Computed values

Within r2SCAN+U, KIn2NpI6 in R3 is found to have a magnetisation μ_0M of 0.097 T.